Computed values

r²SCAN+rVV10 with HSE06 band edges run on Fe(110) on GaPO4(01−12) (berlinite structure) finished: electron barrier = 2.71 eV
DFT (r2SCAN) run on ordered LaBi2O4Br0.5Cl0.5 (space group No. 139) finished: density = 7.724 g/cm³, mean distance to the nearest neighbour = 2.436 Å, lattice constant a = 5.610 Å, lattice constant c = 18.54 Å, mean distance from the Bi site to its 4 nearest neighbours = 2.253 Å
DFT (r2SCAN) run on LaAuZn (space group No. 62) finished: theoretical band gap with spin-orbit coupling = 0.00 eV
PBEsol+D4 run on H3SBr (space group No. 160) finished: lowest optical phonon at the zone centre (negative if imaginary) = 122.0 cm⁻¹
DFT (PBEsol) run on CdGa4Bi4S (space group No. 160) finished: lowest optical phonon at the zone centre (negative if imaginary) = 21.48 cm⁻¹
r²SCAN+rVV10 run on Fm-3m BaF2(110) on P3121 B2O3(01-11) finished: work of separation = 0.525 J/m², shortest distance across = 1.45 Å, interface dipole = -1.69 eV
DFT (r2SCAN) run on double perovskite Sr2YOsO6 finished: electron mass (along b) = 0.58 m_e, electron mass (along a) = 0.70 m_e
r²SCAN+SOC run on rubidium lanthanum tungstate (space group No. 12), n-type conduction (remark: The electrons are so heavy that they may hop rather than move in bands, which the calculation assumes) finished: Seebeck coefficient at 300 K (doping 1e+18 per cm³) = -730 μV/K, Seebeck coefficient at 300 K (doping 1e+19 per cm³) = -531 μV/K, Seebeck coefficient at 300 K (doping 1e+20 per cm³) = -332 μV/K, Seebeck coefficient at 300 K (doping 1e+21 per cm³) = -125 μV/K
hybrid DFT (HSE06) run on YPa2S3 (space group No. 139) finished: sizes of the largest moments within atomic spheres (Pa) = 0.81 μB
r²SCANh run on wurtzite AlN (space group P63mc) finished: static dielectric constant = 8.0 [lab value: static permittivity 8.5 (hexagonal)]
DFT (r2SCAN) run on V12CuAl3 (space group Pmmm) finished: mean Bader charge (V) = 0.22 e, mean Bader charge (Cu) = -1.32 e, mean Bader charge (Al) = -0.45 e
r²SCAN+rVV10 run on glassy Nb14.5Ti11.7Si4.6O69.1 (remark: a learned potential made the glass) finished: density = 3.86 g/cm³